Calculated properties

crystal, symmetry, method, result
Sc2SnO5, C2/c, DFT-HSE06, cell volume V (96 atoms) 1274 Å³
3R-tantalum carbosulfide, "R-3m, rhombohedral", r2SCAN+D3(BJ), cell volume V (hexagonal axes) 237.2 Å³; number of formula units Z 3
η-TiNi3, "P63/mmc, hexagonal", vdW-DF2, cell volume V (Z = 4) 201.3 Å³; volume per atom 12.58 Å³
Ca2MgPAs, Cmc21, DFT-PBEsol, cell volume V (Z = 4) 478.9 Å³
SnGe, "Pmm2, orthorhombic", PET-OMat-S (machine-learned potential), cell volume V (8 atoms) 240.6 Å³
Na3As-type lithium phosphide, -, DFT-PBE, cell volume V 117.2 Å³; number of atoms in the cell 8; volume per atom 14.65 Å³
Fe2CoNiB2, "Cm, monoclinic", SevenNet-0 (machine-learned potential), cell volume V (Z = 2) 106.6 Å³
Rb2SeCl6, Fm-3m, r2SCAN+rVV10, cell volume V 976.0 Å³; number of atoms in the cell 36
WMo3, P-1, DFT-PBE, cell volume V (8 atoms) 126.6 Å³
CsSr2O6I, "R3, rhombohedral", DFT-PBEsol, cell volume V (hexagonal axes) 534.9 Å³; number of formula units Z 3
Rb3La3S3Te2Se, Cm, HISS, cell volume V (24 atoms) 827.4 Å³
BeMg3STe3, R3m, DFT-HSE06, "cell volume V (hexagonal axes, Z = 3) 664.9 Å³"